[GGA-PBEsol] Zr3TaN in No. 221: Drude plasma energy ħω_p averaged over directions = 4.738 eV, direction-averaged ρλ = 11.15 10⁻¹⁶ Ω m², Poisson's ratio (Voigt–Reuss–Hill average) = 0.281, v_L (polycrystal) = 5.652 km s⁻¹, aggregate shear-wave velocity V_S = 3.119 km s⁻¹, θ_D^el = 397.6 K